First-principles data

compound & symmetry & method & net moment [μB per formula unit] \\
\hline
CmMo2O7F & P2/c & r²SCAN & 0.00 \\
TlBa2Cu2CmO7 & Pmm2 & r²SCAN & 0.00 \\